Simulation summary

Calculations on CaVP4O12 in C2/c with r2SCAN+U yield a lattice vibrational free energy at 50 K of 97 meV/atom, a lattice vibrational free energy at 100 K of 95 meV/atom, a lattice vibrational free energy at 200 K of 88 meV/atom, a lattice vibrational free energy at 298 K of 74 meV/atom, a lattice vibrational free energy at 600 K of 2 meV/atom and a lattice vibrational free energy at 1000 K of -144 meV/atom.